DFT results

r2SCAN meta-GGA run on Ni1 Pd3 V2 (space group No. 25) finished: maximum spin moment within an atomic sphere = 1.45 μ_B
r2SCAN meta-GGA run on Al1 B2 Cr2 (space group No. 127) finished: maximum spin moment within an atomic sphere = 0.48 μ_B, average spin splitting within 1 eV below the valence band maximum = 0.056 eV, average spin splitting within 1 eV above the conduction band minimum = 0.051 eV, max. current spin polarization P_max = 6 %, E(best non-AM order) − E(best AM order) = 4.0 meV per magnetic atom
r²SCAN+U run on Bi1 O6 Pu1 Sr1 (space group No. 163) finished: maximum spin moment within an atomic sphere = 1.29 μ_B
r2SCAN meta-GGA run on Co5 Ga6 Ru1 (space group No. 65) finished: maximum spin moment within an atomic sphere = 0.88 μ_B
r2SCAN meta-GGA run on Cr1 Ga1 Rh1 Ru1 (space group No. 216) finished: maximum spin moment within an atomic sphere = 2.43 μ_B
r²SCAN+U run on F8 Ni1 Sb2 (space group No. 15) finished: maximum spin moment within an atomic sphere = 1.75 μ_B
r2SCAN meta-GGA run on B2 Cr1 Mo2 (space group No. 127) finished: maximum spin moment within an atomic sphere = 1.10 μ_B, E(best non-AM order) − E(best AM order) = -16 meV per magnetic atom
r²SCAN+U run on Ba2 Co1 O5 Y1 (space group No. 14) finished: maximum spin moment within an atomic sphere = 2.78 μ_B, E(best non-AM order) − E(best AM order) = -3.8 meV per magnetic atom